Simulation summary

Formula  Space group  System  Theory  Remark  Result
CrN(100) covered by orthorhombic SrZrO3(010)  -  -  r2SCAN+rVV10 with HSE06 band edges  -  valence offset (film less substrate) -2.97 eV; conduction offset (film less substrate) 0.72 eV
Ba2SnSbTe5  Cmc2_1  -  HSE06  -  theoretical band gap 0.00 eV
yttrium aluminum selenide (YAlSe3)  Pm  for T = 600 K  r2SCAN+rVV10  -  lattice thermal conductivity within one 100 nm grain (a) 0.38 W/(m K); lattice thermal conductivity within one 100 nm grain (b) 1.5 W/(m K); lattice thermal conductivity within one 100 nm grain (c) 0.53 W/(m K)
Hf2PSe2  R-3m  two-dimensional crystal, number of layers: 3  rVV10  -  cleavage energy 0.48 J/m²
Ba2GeSe  Cmcm  -  r2SCAN+rVV10  -  volume 34.9 Å³ per atom
Mg-Ag-Cu compound Mg4AgCu  I422  (100) face, 9.7 Å slab  HSE06  doubtful  density of states within about 0.2 eV of the Fermi level 0.341 states/eV per atom
BaTmF5  C2/c  -  r2SCAN  -  electron density of states mass 0.62 m_e; effective density of conduction states at 300 K 1.2e+19 per cm³; distance to the next conduction band 0.49 eV; hole mass 6.4 m_e; hole density of states mass 5.6 m_e; effective density of valence states at 300 K 3.3e+20 per cm³
CuAl(001) grown on Bi2Te3(0001)  -  -  r2SCAN+rVV10  -  shortest distance across 2.51 Å
Ta-Mo-Cr compound Ta5Mo4Cr  P4/mmm  -  r2SCAN  -  plasma frequency 6.72 eV; rms Fermi velocity 6.44 ×10⁵ m/s; resistivity times mean free path 7.64 ×10⁻¹⁶ Ω m²; lowest plasma frequency 5.77 eV; highest plasma frequency 7.14 eV; resistivity times mean free path along best axis 6.71 ×10⁻¹⁶ Ω m²
strontium iridium oxide (Sr3IrO6)  P2_1/c  -  r2SCAN and HSE06  -  strongest infrared line 563 cm-1; strongest infrared line's intensity 1769 km/mol; total infrared intensity 9459 km/mol; highest polar longitudinal frequency 708 cm-1
barium indium fluoride (BaInF5)  C2/c  -  HSE06  -  theoretical least direct gap 7.26 eV; theoretical band gap with spin-orbit coupling 7.25 eV
post-titanite CaGe2O5  -  point defect Sb_Ge, Wyckoff position 4e (0, 0, 0.25), at the chemical potential limit most favorable to the defect  r2SCAN with HSE06 band edges  further charges may be stable  formation energy with Fermi level at valence band top (charge +1) -2.52 eV; formation energy with Fermi level at valence band top (charge -1) 6.70 eV
bismuth zinc palladium oxide (Bi2ZnPdO6)  R3  electron carriers  HSE06 + spin-orbit coupling  -  Seebeck coefficient at 600 K (doping 1e+18 per cm³) -612 μV/K; Seebeck coefficient at 600 K (doping 1e+19 per cm³) -414 μV/K; Seebeck coefficient at 600 K (doping 1e+20 per cm³) -224 μV/K; Seebeck coefficient at 600 K (doping 1e+21 per cm³) -74 μV/K
sodium erbium plutonium sulfide (Na3Er2PuS6)  C2/m  -  r2SCAN  -  sizes of spin moments without 4f moments (with spin-orbit coupling, Pu) 4.55 μB
rubidium sodium copper phosphide (Rb3Na2CuP2)  P6_3/mmc  -  r2SCAN + spin-orbit coupling  -  valence spin splitting 0.00 meV; valence spin splitting coefficient α 0.00 eV Å; conduction spin splitting 0.00 meV; conduction spin splitting coefficient α 0.00 eV Å
Sb0.29Se0.71 glass  -  -  r2SCAN+rVV10  -  density 5.03 g/cm³